formula; symmetry; lab value; functional; isochoric molar heat capacity at 50 K [J/(mol K)]; isochoric molar heat capacity at 100 K [J/(mol K)]; isochoric molar heat capacity at 200 K [J/(mol K)]; isochoric molar heat capacity at 298 K [J/(mol K)]; isochoric molar heat capacity at 600 K [J/(mol K)]; isochoric molar heat capacity at 1000 K [J/(mol K)]
Bi4 Ge1 S1 Te6; P-3m1; -; r2SCAN+rVV10; 176; 256; 287; 294; 298; 299
B-V2O5; C2/c; V2O5 (Pmmn): heat capacity = 127.7 J/(mol K) (298 K); r²SCAN; 9.1; 39.2; 93.1; 123.2; 157.5; 168.0
Fe2 La2 O3 S2; I4/mmm; -; r²SCAN; 46.8; 111.6; 173.7; 198.0; 216.9; 221.4
thallium arsenic selenide (Tl3AsSe3); R3m; heat capacity = 176 J/(mol K) (hexagonal, single crystal); r2SCAN+rVV10; 112.0; 147.0; 165.9; 170.1; 173.6; 174.3
Mg2 Mn1 Nb2 O8; C2/c; -; r2SCAN+U; 26; 88; 188; 243; 299; 315
Al2 O7 V2; C2/c; -; r2SCAN+U; 22; 64; 141; 189; 246; 263
Cu13Ge3WS16; P-43n; -; r²SCAN; 214; 439; 667; 742; 802; 815
tantalum(V) fluoride (TaF5); Pnma; TaF5 (C2/m): heat capacity = 130.46 J/(mol K) (298 K); r2SCAN+rVV10; 36.0; 69.6; 103.2; 120.6; 140.4; 145.8
Be2 S3 Zn1; Fdd2; -; r²SCAN; 15.6; 46.2; 94.2; 118.2; 140.4; 146.4
Au1 F16 H4 Sb2; P-1; -; r2SCAN+rVV10; 115; 221; 345; 412; 497; 531
Ga1 O6 Rh1 Zn3; R3m; -; r²SCAN; 30; 82; 164; 209; 254; 267
La3 O8 Pb1 V1; Cmcm; -; r²SCAN; 62; 138; 225; 264; 306; 317
tin(II) selenide (SnSe); P21/m; SnSe (orthorhombic, Pnma): heat capacity = 12.7 cal/(mol K) (300 K); r2SCAN+rVV10; 26.8; 41.0; 47.4; 48.8; 49.6; 49.8
Mg6In2N; Fm-3m; -; r²SCAN; 52.2; 122.4; 183.6; 203.4; 218.7; 222.3
Bi4 Ir6 O19; I23; -; r²SCAN; 133; 258; 455; 563; 673; 705
Li2PtO3; C2/m; -; r²SCAN; 11.4; 38.4; 87.6; 114.0; 139.2; 145.8
Cs4 F12 Fe2 K1 Li1; R-3m; -; r2SCAN+U; 158; 278; 396; 444; 484; 494
Ba3 Nb2 O9 Zr1; P-3m1; -; r²SCAN; 57; 144; 256; 309; 356; 368
Ho1 In3; Pm-3m; -; r²SCAN; 56.0; 84.8; 95.6; 98.0; 99.2; 99.6
As1 Li1 O4 Rb2; Cmc21; -; r²SCAN; 52.8; 90.4; 132.8; 156.8; 184.8; 193.6
H3 I1 Sr2; P-3m1; -; r²SCAN; 43.2; 64.8; 83.4; 100.2; 130.2; 141.6
Ag2 F8 Sr1; I422; -; r²SCAN; 68; 134; 202; 233; 262; 270
O6 Ru1 Te2; P21/c; -; r²SCAN; 37.8; 77.4; 135.0; 169.2; 207.0; 217.8
Ag1 Ba1 Bi1; P63/mmc; -; r2SCAN+rVV10; 49.5; 66.6; 72.6; 73.8; 74.7; 74.7
Sn7Te10; R-3m; -; r2SCAN+rVV10; 248; 364; 408; 416; 422; 423
AgMgPO4; I-4; -; r²SCAN; 32.9; 59.5; 97.3; 120.4; 154.0; 165.9
MgCd4Te5; R3m; -; r2SCAN+rVV10; 125; 195; 233; 242; 247; 249
Cr4GeTe8; F-43m; -; r2SCAN+rVV10; 130; 233; 295; 311; 321; 322
CuCo4GaS8; F-43m; -; r²SCAN; 35; 125; 251; 298; 336; 344
La6 O12 Te1; R-3; -; r²SCAN; 74; 186; 327; 391; 450; 466
hafnium metal (Hf); P63/mmc; Hf (hcp, P63/mmc): heat capacity = 25.74 J/(mol K) (298.15 K); r²SCAN; 13.7; 21.2; 23.9; 24.5; 24.8; 24.9
Ca2 N3 P1; Cmce; -; r²SCAN; 9.6; 38.4; 80.4; 104.4; 133.2; 143.4